With r2SCAN, we obtain for Pd2As in Fm-3m a solar absorptivity of a planar surface of 35 %, a localised surface plasmon Q factor (−ε$_{1}$/ε$_{2}$) for 532 nm light of 0.23, a reflectivity at 532 nm of 41 %, a daylight transmittance at a film thickness of 10 nm of 52 % and a reflectivity difference ΔR between polarisations at λ = 532 nm of 0 points.
Calculations on Ca1 Ni1 Os1 Si2 in I-4m2, #119 with r2SCAN+rVV10 yield a solar absorptivity of a planar surface of 47 %, a localised surface plasmon Q factor (−ε$_{1}$/ε$_{2}$) for 633 nm light of 0.12 and a reflectivity at 633 nm of 53 %.
Calculations on HfPt$_{2}$ in No. 139 with r2SCAN yield a solar absorptivity of a planar surface of 51 %, a localised surface plasmon Q factor (−ε$_{1}$/ε$_{2}$) for 450 nm light of 0.00, a reflectivity at 450 nm of 40 % and a reflectivity difference ΔR between polarisations at λ = 450 nm of 4 points.
With r2SCAN, we obtain for Zr$_{2}$Se$_{3}$ in No. 15 a solar absorptivity of a planar surface of 53 %, a localised surface plasmon Q factor (−ε$_{1}$/ε$_{2}$) for 633 nm light of 0.00, a reflectivity at 633 nm of 23 % and a daylight transmission through a film of thickness 10 nm of 64 %.
With r2SCAN+rVV10, we obtain for Li$_{5}$Sb$_{4}$ in No. 139 a solar absorptivity of a planar surface of 27 %, a localised surface plasmon Q factor (−ε$_{1}$/ε$_{2}$) for 555 nm light of 5.22, a reflectivity at 555 nm of 70 % and a reflectivity difference ΔR between polarisations at λ = 555 nm of 74 points.
Calculations on LiMgPt$_{2}$Sb$_{2}$ in No. 160 with r2SCAN yield a solar absorptivity of a planar surface of 29 %, a localised surface plasmon Q factor (−ε$_{1}$/ε$_{2}$) for 633 nm light of 2.80, a reflectivity at 633 nm of 81 % and a daylight transmittance at a film thickness of 10 nm of 71 %.
With r2SCAN+rVV10, we obtain for PbNb$_{2}$CCl$_{2}$ in No. 164 a solar absorptivity of a planar surface of 46 %, a localised surface plasmon Q factor (−ε$_{1}$/ε$_{2}$) for 633 nm light of 0.23 and a reflectivity at 633 nm of 56 %.
Calculations on LiZrRuRh in No. 216 with r2SCAN+rVV10 yield a solar absorptivity of a planar surface of 35 %, a localised surface plasmon Q factor (−ε$_{1}$/ε$_{2}$) for 633 nm light of 1.06, a reflectivity at 633 nm of 71 %, a daylight transmittance at a film thickness of 10 nm of 35 %, a reflectivity difference ΔR between polarisations at λ = 633 nm of 0 points and a ⟨ε$_{2}$^inter⟩ (λ = 800–2500 nm) of 52.4.
With r2SCAN, we obtain for columbium carbide in No. 194 a solar absorptivity of a planar surface of 47 %, a localised surface plasmon Q factor (−ε$_{1}$/ε$_{2}$) for 633 nm light of 0.00, a reflectivity at 633 nm of 47 %, a reflectivity difference ΔR between polarisations at λ = 633 nm of 7 points and a plasma frequency anisotropy ω$_{p}$,mid/ω$_{p}$,max along the principal axes of 0.67.
With r2SCAN, we obtain for Mg$_{2}$Pt$_{2}$Sn in No. 164 a solar absorptivity of a planar surface of 37 %, a localised surface plasmon Q factor (−ε$_{1}$/ε$_{2}$) for 633 nm light of 0.36, a reflectivity at 633 nm of 60 %, a daylight transmittance at a film thickness of 10 nm of 41 %, a reflectivity difference ΔR between polarisations at λ = 633 nm of 27 points and a plasma frequency anisotropy ω$_{p}$,mid/ω$_{p}$,max along the principal axes of 1.
With r2SCAN+rVV10, we obtain for ThPSe in No. 129 a solar absorptivity of a planar surface of 54 %, a localised surface plasmon Q factor (−ε$_{1}$/ε$_{2}$) for 1064 nm light of 2.51, a reflectivity at 1064 nm of 71 %, a daylight transmittance at a film thickness of 10 nm of 63 %, a reflectivity difference ΔR between polarisations at λ = 1064 nm of 60 points and a plasma frequency anisotropy ω$_{p}$,mid/ω$_{p}$,max along the principal axes of 1.
Calculations on TaFeP in No. 62 with r2SCAN yield a solar absorptivity of a planar surface of 44 %, a localised surface plasmon Q factor (−ε$_{1}$/ε$_{2}$) for 633 nm light of 0.00, a reflectivity at 633 nm of 57 %, a daylight transmittance at a film thickness of 10 nm of 17 % and a reflectivity difference ΔR between polarisations at λ = 633 nm of 7 points.